Calculated properties

| compound | space group | theory | energy of formation [eV/atom] |
|---|---|---|---|
| CoNiIr3In2 | P1 | r²SCAN | -0.08 |